Simulation summary

* BC4CuN4 (P-43m): r²SCAN cell volume V 156.3 Å³, number of atoms in the cell 10, volume per atom 15.63 Å³
* CaCoGeSi2 (I4mm): GGA-PBEsol cell volume V 160.5 Å³, number of formula units Z 2
* CoGaSc2 (P4/mmm): LDA cell volume V 63.10 Å³, number of atoms in the cell 4
* In3Rh (Pm-3m): PET-OMAD-S (machine-learned potential) cell volume V 77.07 Å³, number of atoms in the cell 4
* Au2HfPt (P4/mmm): HSE06 cell volume V (Z = 1) 71.04 Å³, volume per atom 17.76 Å³
* CdLi2S3SeSn (Cm): r²SCAN cell volume V 375.9 Å³, number of atoms in the cell 16
* CoNiSi3W (Pmm2): HSE06 cell volume V (6 atoms) 80.65 Å³
* Al3GaP4 (P-43m): SevenNet-l3i5 (machine-learned potential) cell volume V (8 atoms) 166.5 Å³
* CdGeO6Te (P312): GGA-PBEsol cell volume V (Z = 1) 108.3 Å³
* In5GaP6 (P31m): GGA-PBEsol cell volume V (12 atoms) 292.9 Å³, volume per atom 24.41 Å³
* sylvanite AgAuTe4: BLYP cell volume V 410.8 Å³, number of atoms in the cell 12
* Ni2O8Te3 (C2/c): r2SCAN+U cell volume V 740.0 Å³, number of formula units Z 4
* SSe3Si2 (C2): GGA-PBE cell volume V 316.7 Å³, number of formula units Z 2
* CuO2Zn (P3m1): LDA cell volume V 44.05 Å³, number of formula units Z 1
* Ni5RuSn2 (I4/mmm): LDA (remark: doubtful) cell volume V 202.3 Å³, number of formula units Z 2, volume per atom 12.64 Å³
* AlC2V (R-3m): PET-OMat-S (machine-learned potential) cell volume V (hexagonal axes, 12 atoms) 111.3 Å³
* C4Ti3Zr (Pm-3m): PET-OMAD-S (machine-learned potential) cell volume V 85.82 Å³, number of formula units Z 1
* YCd4PO4 (P4/mmm): LDA cell volume V (10 atoms) 158.1 Å³
* InMgSb (R3m): PET-OMat-S (machine-learned potential) (remark: doubtful: it relaxed to a cell whose proportions differ from the given one's by over 8%) cell volume V (hexagonal axes, Z = 6) 514.1 Å³, volume per atom 28.56 Å³
* Ba2GaGe3 (P-6m2): r²SCAN cell volume V (6 atoms) 167.9 Å³
* GaLiSi (F-43m): GGA-PBEsol cell volume V 203.7 Å³, number of atoms in the cell 12
* As2Li2Np (I4/mmm): GGA-PBE cell volume V 183.2 Å³, number of atoms in the cell 10
* AgHgLiS3SnTe (Cc): r²SCAN cell volume V (32 atoms) 828.5 Å³, volume per atom 25.89 Å³
* LiNiPa2S5 (Cmc2_1): r²SCAN cell volume V (Z = 4) 662.4 Å³